Computed values

At the PBEsol+DMFT level, monoclinic NiPtTe10 in No. 12 ((001)-plane biaxial strain: -1%) shows a Sommerfeld constant of 13.86 mJ/(mol K²).
According to PBEsol+DMFT, Sr2Cu3O5 in Immm (-2.25% biaxial strain in the (001) plane) has a Sommerfeld constant of 54.40 mJ/(mol K²).
According to PBEsol+DMFT, tetragonal Pt5NiAg4 in No. 123 (lattice parameters set to Pt5NiZn4 values) has a Sommerfeld constant of 40.32 mJ/(mol K²).
According to PBEsol+DMFT, trigonal NiAgAu2In2 in No. 156 has a Sommerfeld constant of 4.746 mJ/(mol K²).
At the PBEsol+DMFT level, tetragonal Pb2TiNbO6 in No. 123 shows a Sommerfeld constant of 7.79 mJ/(mol K²).
According to PBEsol+DMFT, tetragonal TaNbAu in No. 129 (lattice parameters set to TaNbPd values) has a Sommerfeld constant of 4.998 mJ/(mol K²).
At the PBEsol+DMFT level, the (100) surface of tetragonal CoPt8 in No. 139 (thickness t = 8.2 Å) shows a Sommerfeld constant of 90.45 mJ/(mol K²).
At the PBEsol+DMFT level, AgPdO2 in Pmmm shows a Sommerfeld constant of 4.572 mJ/(mol K²).
At the PBEsol+DMFT level, cubic V6FeIr in No. 200 shows a Sommerfeld constant of 16.016 mJ/(mol K²).
According to PBEsol+DMFT, Nb3TaMo4 in P4/mmm has a Sommerfeld constant of 11.536 mJ/(mol K²).
At the PBEsol+DMFT level, rhombohedral Mo2O3 in No. 167 (+2% strain applied along the [11-20] axis) shows a Sommerfeld constant of 1.195 mJ/(mol K²).
At the PBEsol+DMFT level, the (110) surface of pyrite-type RhO2 (thickness t = 5.1 Å) shows a Sommerfeld constant of 2.142 mJ/(mol K²).